First-principles data

1. FeO8V3 (Cm): r²SCAN+U distance to the convex hull 25 meV per atom, crystal density 4.04 g/cm^3
2. Ca2O9P2Ti (Cc): r2SCAN distance to the convex hull 10 meV per atom, cohesive energy (E_coh) 6.00 eV/atom, crystal density 3.47 g/cm^3
3. lanthanum yttrium sulfide (LaYS3) (Pnma): r²SCAN+rVV10 distance to the convex hull 26 meV per atom, cohesive energy (E_coh) 6.04 eV/atom, crystal density 4.29 g/cm^3
4. Cs2P2Se6Zn (P-1): r²SCAN+rVV10 distance to the convex hull 0.0 meV per atom, cohesive energy (E_coh) 3.20 eV/atom, crystal density 4.35 g/cm^3
5. InO6PuSr2 (P21/c): r2SCAN distance to the convex hull 1 meV per atom, cohesive energy (E_coh) 5.49 eV/atom, crystal density 7.19 g/cm^3, DFT+SOC formation energy -2.903 eV/atom
6. Mg2MnN3 (Cmc21): r2SCAN distance to the convex hull 110 meV per atom, cohesive energy (E_coh) 4.22 eV/atom, crystal density 3.45 g/cm^3
7. Cu6MnSe8Ta (F-43m): r2SCAN distance to the convex hull 18 meV per atom, cohesive energy (E_coh) 3.90 eV/atom, crystal density 5.78 g/cm^3, DFT+SOC formation energy -0.478 eV/atom
8. CdO (P63/mmc): r2SCAN distance to the convex hull 48 meV per atom, cohesive energy (E_coh) 3.16 eV/atom, crystal density 6.96 g/cm^3 [expt.: CdO (Fm-3m): cohesive energy = 147.5 kcal/mol, density = 8.15 g/cm³ (293 K, crystalline)]